{"compound": "CaCuF4", "space_group": "I4/mcm", "method": "r2SCAN", "rms vibrational amplitude of calcium along a single axis at T = 0 K [angstrom]": 0.047, "rms vibrational amplitude of copper along a single axis at T = 0 K [angstrom]": 0.043, "rms vibrational amplitude of fluorine along a single axis at T = 0 K [angstrom]": 0.063}
{"compound": "La3Pt4", "space_group": "R-3", "method": "r2SCAN", "rms vibrational amplitude of lanthanum along a single axis at T = 0 K [angstrom]": 0.038, "rms vibrational amplitude of platinum along a single axis at T = 0 K [angstrom]": 0.039}
{"compound": "ordered Mg0.5Cd0.5Te", "space_group": "Pm", "method": "r²SCAN+rVV10", "rms vibrational amplitude of magnesium along a single axis at T = 0 K [angstrom]": 0.064, "rms vibrational amplitude of cadmium along a single axis at T = 0 K [angstrom]": 0.049, "rms vibrational amplitude of tellurium along a single axis at T = 0 K [angstrom]": 0.045}
{"compound": "Ca2CoSbO6", "space_group": "P21/c", "method": "r²SCAN+U", "rms vibrational amplitude of calcium along a single axis at T = 0 K [angstrom]": 0.048, "rms vibrational amplitude of cobalt along a single axis at T = 0 K [angstrom]": 0.038, "rms vibrational amplitude of antimony along a single axis at T = 0 K [angstrom]": 0.028, "rms vibrational amplitude of oxygen along a single axis at T = 0 K [angstrom]": 0.056}
{"compound": "Mg3Ni20P6", "space_group": "Fm-3m", "method": "r2SCAN", "rms vibrational amplitude of magnesium along a single axis at T = 0 K [angstrom]": 0.056, "rms vibrational amplitude of nickel along a single axis at T = 0 K [angstrom]": 0.043, "rms vibrational amplitude of phosphorus along a single axis at T = 0 K [angstrom]": 0.042}
{"compound": "K4CdP2", "space_group": "R-3m", "method": "r²SCAN+rVV10", "rms vibrational amplitude of potassium along a single axis at T = 0 K [angstrom]": 0.070, "rms vibrational amplitude of cadmium along a single axis at T = 0 K [angstrom]": 0.049, "rms vibrational amplitude of phosphorus along a single axis at T = 0 K [angstrom]": 0.063}
{"compound": "Ca2V3O8", "space_group": "C2/m", "method": "r²SCAN+U", "rms vibrational amplitude of calcium along a single axis at T = 0 K [angstrom]": 0.046, "rms vibrational amplitude of vanadium along a single axis at T = 0 K [angstrom]": 0.040, "rms vibrational amplitude of oxygen along a single axis at T = 0 K [angstrom]": 0.055}
{"compound": "TaRu3", "space_group": "I4/mmm", "method": "r2SCAN", "rms vibrational amplitude of tantalum along a single axis at T = 0 K [angstrom]": 0.030, "rms vibrational amplitude of ruthenium along a single axis at T = 0 K [angstrom]": 0.033}